DFT-PBEsol run on monoclinic Mg2Ge2Sb3P (C2, no. 5) finished: conventional cell volume = 455.2 Å³, number of formula units Z = 2